hexagonal Fe₃Ge by DFT-PBE => unit-cell volume (8 atoms) 97.01 Å³
Sc4Ir2Cu in R-3m by r2SCAN+SOC => unit cell volume (hexagonal axes) 391.0 Å³, number of formula units Z 3
GaAlS3 in C2/m by DFT-PBEsol => volume of the unit cell (20 atoms) 377.4 Å³
CdInGaGeN₄ in Pc, no. 7 by DFT-r2SCAN => cell volume 211.4 Å³, number of formula units Z 2
ScNbS₄ in P2/c, no. 13 by OFR2 => conventional cell volume 237.1 Å³, number of atoms in the cell 12
SrAgTeF in P4/nmm, no. 129 by DFT-HSE06 => conventional cell volume (Z = 2) 183.5 Å³
Pd5Te in C2/m by DFT-r2SCAN => volume of the unit cell (24 atoms) 389.5 Å³
L12 NbRh₃ by DFT-PBEsol => unit cell volume (Z = 1) 56.87 Å³
Ga₃O₃(AsO₄) in R3m, no. 160 by r2SCAN+rVV10 => unit cell volume (hexagonal axes, 33 atoms) 379.5 Å³
Li₄Sm₃HoSe₈ in R-3m, no. 166 by DFT-r2SCAN => unit cell volume (hexagonal axes, Z = 3) 1146 Å³, volume per atom 23.88 Å³
NiIr₃Co₄ in C222, no. 21 by PET-OMat-S (machine-learned potential) => cell volume V 195.9 Å³, number of formula units Z 2
Cu₂CdSiO₄ in I-42m, no. 121 by DFT-r2SCAN => volume of the unit cell 191.5 Å³, number of atoms in the cell 16
CaPbHfNbO₆ in P4/nmm, no. 129 by DFT-r2SCAN => unit-cell volume 267.7 Å³, number of formula units Z 2
Bi(CO₃)F in Pnma, no. 62 by DFT-HSE06 => volume of the unit cell 395.5 Å³, number of formula units Z 4
K₃CrCl₅ in Cmcm, no. 63 by r2SCAN+U+rVV10 => unit cell volume (Z = 4) 910.4 Å³, volume per atom 25.29 Å³
SrCuO₆I in P312, no. 149 by DFT-HSE06 => unit cell volume (9 atoms) 122.0 Å³